{"formula": "TiRhCoTl", "sg": "F-43m", "xc": "r2SCAN meta-GGA", "volume of the unit cell [Å³]": 246.3, "number of formula units Z": 4}
{"formula": "CrGeON", "sg": "Pmc2_1", "xc": "r2SCAN meta-GGA", "volume of the unit cell (Z = 2) [Å³]": 108.6, "volume per atom [Å³]": 13.57}
{"formula": "K2CaPbI6", "sg": "Fm-3m", "xc": "SCAN", "volume of the unit cell (40 atoms) [Å³]": 1928, "volume per atom [Å³]": 48.20}
{"formula": "ZnSiAsSb", "sg": "R3m", "xc": "SevenNet-l3i5 (machine-learned potential)", "volume of the unit cell (hexagonal axes) [Å³]": 302.0, "number of atoms in the cell": 12, "volume per atom [Å³]": 25.16}
{"formula": "Pb3Zn3S2Se4", "sg": "Cm", "xc": "MACE-MPA-0 (machine-learned potential)", "volume of the unit cell (24 atoms) [Å³]": 705.5}
{"formula": "Ga2In2AsSb3", "sg": "Cm", "xc": "r2SCAN meta-GGA", "volume of the unit cell [Å³]": 485.5, "number of atoms in the cell": 16}
{"formula": "Ra2Pd2Ag", "sg": "Immm", "xc": "r2SCAN meta-GGA", "volume of the unit cell [Å³]": 285.2, "number of atoms in the cell": 10}
{"formula": "V2Ir3Sn", "sg": "P4/mmm", "xc": "HSE06 hybrid DFT", "volume of the unit cell [Å³]": 87.11, "number of formula units Z": 1}
{"formula": "Mg2Ge3O8", "sg": "C2/m", "xc": "r2SCAN meta-GGA", "volume of the unit cell [Å³]": 269.4, "number of formula units Z": 2}
{"formula": "HfTi3", "sg": "Imm2", "xc": "DFT (PBEsol)", "volume of the unit cell [Å³]": 144.1, "number of formula units Z": 2}
{"formula": "Ta2Al", "sg": "I4/mmm", "xc": "MACE-MPA-0 (machine-learned potential)", "volume of the unit cell [Å³]": 103.1, "number of atoms in the cell": 6}
{"formula": "Cd3S2Se", "sg": "P3m1", "xc": "DFT-LDA", "volume of the unit cell (6 atoms) [Å³]": 148.7, "volume per atom [Å³]": 24.78}